DFT results

We ran r2SCAN with spin–orbit coupling on n-type carriers in rhombohedral ordered Hg0.5Cd0.5Te (R3m, no. 160) (remark: The undoped crystal's own electrons and holes change the coefficient by 10 μV/K or more up to 10¹⁸ per cm³ at 600 K and up to 10¹⁹ at 900 K, and the second set's often at heavier doping and lower temperature too. Those values hang on the gap, and on giving electrons and holes the same relaxation time. r2SCAN can close a real gap. HSE06 gives these bands a gap of 0.32 eV) and found that its Seebeck coefficient at 300 K and a carrier concentration of 1e+18 cm⁻³ is -72 μV K⁻¹ and its Seebeck coefficient at 300 K and a carrier concentration of 1e+19 cm⁻³ is -41 μV K⁻¹.
We ran HSE06 with spin–orbit coupling on hole transport in orthorhombic Mg2OSe (Pmmn, no. 59) and found that its Seebeck coefficient at 300 K and a carrier concentration of 1e+18 cm⁻³ is 612 μV K⁻¹, its Seebeck coefficient at 300 K and a carrier concentration of 1e+19 cm⁻³ is 413 μV K⁻¹, its Seebeck coefficient at 300 K and a carrier concentration of 1e+20 cm⁻³ is 218 μV K⁻¹ and its Seebeck coefficient at 300 K and a carrier concentration of 1e+21 cm⁻³ is 44 μV K⁻¹.